DFT results

Within r2SCAN, Li4O3Zn (C2) is found to have a calculated density of 3.22 g/cm3, a formation energy with respect to competing phases of 23 meV per atom and an E_coh of 3.93 eV per atom.

Within r2SCAN+rVV10, BiFTe (P3m1) is found to have a calculated density of 7.97 g/cm3, a formation energy with respect to competing phases of 94 meV per atom and an E_coh of 3.22 eV per atom.

monoclinic O3Tm2 was studied in r2SCAN, where its calculated density equals 9.90 g/cm3 and its formation energy with respect to competing phases equals 39 meV per atom. In the lab, O3Tm2 (cubic, Ia-3) shows a density of 8.77 g/cm³.

Within HSE06, Ho4MgS7 (Cm) is found to have a calculated density of 5.81 g/cm3 and a formation energy with respect to competing phases of 32 meV per atom.

AuBa2O3 (C2/m) was studied in r2SCAN, where its calculated density equals 7.67 g/cm3, its formation energy with respect to competing phases equals 24 meV per atom and its E_coh equals 4.74 eV per atom.

Bi2MgSr (I4/mmm) was studied in r2SCAN, where its calculated density equals 6.84 g/cm3, its formation energy with respect to competing phases equals 18 meV per atom, its E_coh equals 2.74 eV per atom and its density of states at the Fermi level equals 0.21 per eV per atom.

F6NiRb2 (Fm-3m) was studied in r2SCAN, where its calculated density equals 3.84 g/cm3, its formation energy with respect to competing phases equals -119 meV per atom and its E_coh equals 3.77 eV per atom.

ZnGa2S4 (P-42m) was studied in r2SCAN, where its calculated density equals 3.81 g/cm3, its formation energy with respect to competing phases equals 9 meV per atom and its E_coh equals 3.59 eV per atom. In the lab, ZnGa2S4 (defect chalcopyrite, I-4) shows a density of 3.8 g/cm³ (structure uncertain).